First-principles data

r2SCAN run on BaMgZn2Si2 (space group P-3m1, No. 164) finished: EFG tensor eigenvalue Vzz for Si = 0.11 ×10²¹ V/m², Si-site field-gradient asymmetry parameter = 0.00
r2SCAN+rVV10 run on Cs5TlBr6 (space group C2/m) finished: EFG tensor eigenvalue Vzz for Tl = 0.43 ×10²¹ V/m², Tl-site field-gradient asymmetry parameter = 0.52
r2SCAN run on Th6TcPb2 (space group P-62m, No. 189) finished: EFG tensor eigenvalue Vzz for Tc = 6.03 ×10²¹ V/m², Tc-site field-gradient asymmetry parameter = 0.00, Tc quadrupolar coupling magnitude = 18.8 MHz, highest NQR transition frequency for Tc = 3.14 MHz, EFG tensor eigenvalue Vzz for Pb = 16.1 ×10²¹ V/m², Pb-site field-gradient asymmetry parameter = 0.00
r2SCAN run on Sc4NiRh2Ag (space group R-3m, No. 166) finished: EFG tensor eigenvalue Vzz for Ni = 1.13 ×10²¹ V/m², Ni-site field-gradient asymmetry parameter = 0.00, Ni quadrupolar coupling magnitude = 4.41 MHz, highest NQR transition frequency for Ni = 2.20 MHz, EFG tensor eigenvalue Vzz for Rh = -0.68 ×10²¹ V/m², Rh-site field-gradient asymmetry parameter = 0.00
r2SCAN+U run on Mg30NiAlO32 (space group P4/mmm) finished: EFG tensor eigenvalue Vzz for Ni = 27.1 ×10²¹ V/m², Ni-site field-gradient asymmetry parameter = 0.00, Ni quadrupolar coupling magnitude = 106 MHz, highest NQR transition frequency for Ni = 53.2 MHz, EFG tensor eigenvalue Vzz for Al = 0.55 ×10²¹ V/m², Al-site field-gradient asymmetry parameter = 0.00
r2SCAN run on CaLa4Y3S8 (space group R-3m, No. 166) finished: EFG tensor eigenvalue Vzz for Ca = 0.29 ×10²¹ V/m², Ca-site field-gradient asymmetry parameter = 0.00, Ca quadrupolar coupling magnitude = 0.290 MHz, highest NQR transition frequency for Ca = 0.062 MHz, EFG tensor eigenvalue Vzz for Y = 0.61 ×10²¹ V/m², Y-site field-gradient asymmetry parameter = 0.49
r2SCAN run on ScIr4Sn6 (space group I-42m) finished: EFG tensor eigenvalue Vzz for Sc = 3.21 ×10²¹ V/m², Sc-site field-gradient asymmetry parameter = 0.00, Sc quadrupolar coupling magnitude = 17.1 MHz, highest NQR transition frequency for Sc = 3.65 MHz
r2SCAN run on YCuAl3 (space group Pnma, No. 62) finished: EFG tensor eigenvalue Vzz for Y = 3.83 ×10²¹ V/m², Y-site field-gradient asymmetry parameter = 0.88, EFG tensor eigenvalue Vzz for Cu = 1.84 ×10²¹ V/m², Cu-site field-gradient asymmetry parameter = 0.33, Cu quadrupolar coupling magnitude = 9.77 MHz, highest NQR transition frequency for Cu = 4.98 MHz
r2SCAN+rVV10 run on 2H-TaSe2 (space group P63/mmc) finished: EFG tensor eigenvalue Vzz for Ta = -18.2 ×10²¹ V/m², Ta-site field-gradient asymmetry parameter = 0.05, Ta quadrupolar coupling magnitude = 1393 MHz, highest NQR transition frequency for Ta = 298 MHz, EFG tensor eigenvalue Vzz for Se = -6.14 ×10²¹ V/m², Se-site field-gradient asymmetry parameter = 0.03
r2SCAN+rVV10 run on Tl2Pb3HfSe6 (space group C2/m, No. 12) finished: EFG tensor eigenvalue Vzz for Tl = 4.11 ×10²¹ V/m², Tl-site field-gradient asymmetry parameter = 0.20, EFG tensor eigenvalue Vzz for Hf = 9.43 ×10²¹ V/m², Hf-site field-gradient asymmetry parameter = 0.11, Hf quadrupolar coupling magnitude = 768 MHz, highest NQR transition frequency for Hf = 164 MHz
r2SCAN+rVV10 run on Hf3TiBi4 (space group Pmmn, No. 59) finished: EFG tensor eigenvalue Vzz for Ti = 2.88 ×10²¹ V/m², Ti-site field-gradient asymmetry parameter = 0.38, Ti quadrupolar coupling magnitude = 17.2 MHz, highest NQR transition frequency for Ti = 3.63 MHz
r2SCAN run on ZnIn5 (space group P-6m2, No. 187) finished: EFG tensor eigenvalue Vzz for Zn = -2.45 ×10²¹ V/m², Zn-site field-gradient asymmetry parameter = 0.00, Zn quadrupolar coupling magnitude = 7.23 MHz, highest NQR transition frequency for Zn = 2.17 MHz